BiSbSeTe2 (space group C2/m, No. 12) was studied in PET-OMAD-S+D3(BJ) (machine-learned potential), where its unit cell volume equals 578.8 Å³ and its number of atoms in the cell equals 20. Within GGA-PBEsol, CoNi2Pd (space group R-3m) is found to have a volume of the unit cell (hexagonal axes) of 139.6 Å³ and a number of atoms in the cell of 12. Within LAK, Sr4Mg3Zn5P8 (space group P3m1, No. 156) is found to have a unit cell volume of 439.2 Å³, a number of atoms in the cell of 20 and a volume per atom of 21.96 Å³. ZnSnGeO5 (space group C2/c, No. 15) was studied in r²SCAN, where its cell volume V (Z = 4) equals 416.7 Å³.